{"compound": "NbMoPt6", "space_group": "P4/mmm", "method": "r²SCAN", "net moment [μB per atom]": 0.38}
{"compound": "La8MgGa7O24", "space_group": "P-1", "method": "PBEsol", "volume [Å³ per atom]": 11.8}
{"compound": "Bi2Ge2Se5", "space_group": "P-3m1", "method": "r²SCAN", "volume [Å³ per atom]": 26.7}
{"compound": "TaMoIr2", "space_group": "Cmmm", "method": "PET-OMAD-S (machine-learned potential)", "volume [Å³ per atom]": 15.0}
{"compound": "SrZnAl", "space_group": "Pnma", "method": "r²SCAN", "plasma frequency [eV]": 3.47, "rms Fermi velocity [×10⁵ m/s]": 4.17, "resistivity times mean free path [×10⁻¹⁶ Ω m²]": 19.0, "lowest plasma frequency [eV]": 2.66, "highest plasma frequency [eV]": 4.19, "resistivity times mean free path along best axis [×10⁻¹⁶ Ω m²]": 13.3}
{"compound": "Er5Ge3C", "space_group": "P63/mcm", "system": "(10-11) surface, ending in Er over ErGe and, on the other side, ending in C over Er", "method": "r²SCAN", "mean surface energy [J/m²]": 1.27, "mean tensile surface stress averaged over directions [N/m]": 0.8}
{"compound": "ZrW2MoN2", "space_group": "P4mm", "system": "(110) surface, 8.5 Å film", "method": "r²SCAN+rVV10", "surface energy [J/m²]": 2.25}
{"compound": "TaNb6Ru5", "space_group": "Cmmm", "method": "r²SCAN", "net spin moment (with spin-orbit coupling) [μB per formula unit]": 0.00}
{"compound": "BaLaAlO4", "space_group": "P212121", "system": "valence-band holes", "method": "r²SCAN + SOC", "highest power factor over relaxation time (300 K) [×10¹⁰ W/(m K² s)]": 15, "highest power factor over relaxation time (600 K) [×10¹⁰ W/(m K² s)]": 21, "highest power factor over relaxation time (900 K) [×10¹⁰ W/(m K² s)]": 22}
{"compound": "K4ZnP2", "space_group": "R-3m", "system": "valence-band holes", "method": "r²SCAN + SOC", "remark": "The undoped crystal's own electrons and holes change the coefficient by 10 μV/K or more up to 10¹⁸ per cm³ at 900 K, and the second set's often at heavier doping and lower temperature too. Those values hang on the gap, and on giving electrons and holes the same relaxation time. r2SCAN usually makes a gap too narrow. HSE06 gives these bands a gap of 1.69 eV", "Seebeck coefficient at 900 K (doping 1e+18 per cm³) [μV/K]": 762, "Seebeck coefficient at 900 K (doping 1e+19 per cm³) [μV/K]": 622, "Seebeck coefficient at 900 K (doping 1e+20 per cm³) [μV/K]": 424, "Seebeck coefficient at 900 K (doping 1e+21 per cm³) [μV/K]": 223}
{"compound": "BaZnSnS4", "space_group": "Fdd2", "system": "Zn_{Sn} defect, site 16b at 0.07 0.38 0.29, in the growth that favours it most", "method": "r²SCAN+rVV10 with HSE06 band edges", "remark": "further charges may be stable", "formation energy with Fermi level at valence band top (charge +3) [eV]": 1.11, "formation energy with Fermi level at valence band top (charge +2) [eV]": 0.82, "formation energy with Fermi level at valence band top (charge +1) [eV]": 1.38, "formation energy with Fermi level at valence band top (charge 0) [eV]": 1.86, "formation energy with Fermi level at valence band top (charge -1) [eV]": 3.21, "formation energy with Fermi level at valence band top (charge -2) [eV]": 5.07}
{"compound": "InSbS3", "space_group": "Pnma", "system": "free carriers (electrons)", "method": "HSE06 + SOC", "Seebeck coefficient at 900 K (doping 1e+18 per cm³) [μV/K]": -596, "Seebeck coefficient at 900 K (doping 1e+19 per cm³) [μV/K]": -398, "Seebeck coefficient at 900 K (doping 1e+20 per cm³) [μV/K]": -207, "Seebeck coefficient at 900 K (doping 1e+21 per cm³) [μV/K]": -74}
{"compound": "RbTlNpF6", "space_group": "P-31c", "method": "r²SCAN+U", "mean Bader charge (Rb) [e]": 0.92, "mean Bader charge (Tl) [e]": 0.91, "mean Bader charge (Np) [e]": 2.77, "mean Bader charge (F) [e]": -0.77}
{"compound": "VFeSi", "space_group": "Pnma", "method": "r²SCAN", "largest spin moment within a sphere [μB]": 2.28, "best other order less best altermagnet [meV per magnetic atom]": -3.5}
{"compound": "Sc6MnAl2", "space_group": "P-62m", "method": "r²SCAN", "energy of formation [eV per atom]": -0.23}
{"compound": "Al2Ga3N3O3", "space_group": "Pmm2", "method": "MACE-MPA-0 (machine-learned potential)", "bulk modulus [GPa]": 106}
{"compound": "Ta3Mn2Ru", "space_group": "P4/mmm", "method": "r²SCAN", "states at the Fermi level [per eV per atom]": 0.35}
{"compound": "ScMgZr2", "space_group": "Pmm2", "method": "r²SCAN", "plasma frequency [eV]": 2.68, "rms Fermi velocity [×10⁵ m/s]": 2.95, "resistivity times mean free path [×10⁻¹⁶ Ω m²]": 21.4, "lowest plasma frequency [eV]": 1.89, "highest plasma frequency [eV]": 3.60, "resistivity times mean free path along best axis [×10⁻¹⁶ Ω m²]": 12.5}
{"compound": "C4H16Fe3N4Se4", "space_group": "C2/c", "method": "r²SCAN+rVV10", "mean Bader charge (N) [e]": -1.16, "mean Bader charge (H) [e]": 0.22, "mean Bader charge (Fe) [e]": 1.08, "mean Bader charge (C) [e]": 0.33, "mean Bader charge (Se) [e]": -0.84}
{"compound": "Zr8In2C3N3", "space_group": "P-3m1", "method": "r²SCAN", "nearest neighbours (Zr–C) [Å]": 2.24, "nearest neighbours (Zr–N) [Å]": 2.27, "nearest neighbours (Zr–In) [Å]": 3.13}
{"compound": "Na3Ce3ThS8", "space_group": "R-3m", "method": "r²SCAN+rVV10", "electron mass (in the ab plane) [m_e]": 11, "electron mass (along c) [m_e]": 19}
{"compound": "Ag2HgGeS4", "space_group": "I-42m", "system": "electrons", "method": "HSE06 + SOC", "Seebeck coefficient at 900 K (doping 1e+18 per cm³) [μV/K]": -409, "Seebeck coefficient at 900 K (doping 1e+19 per cm³) [μV/K]": -220, "Seebeck coefficient at 900 K (doping 1e+20 per cm³) [μV/K]": -82}
{"compound": "Lu4Al3N7", "space_group": "R3m", "method": "PET-OMat-S (machine-learned potential)", "lowest optical phonon at the zone centre (negative if imaginary) [cm⁻¹]": 51.92}
{"compound": "CoCrO4H2", "space_group": "P-3m1", "method": "r²SCAN+U", "volume [Å³ per atom]": 8.0}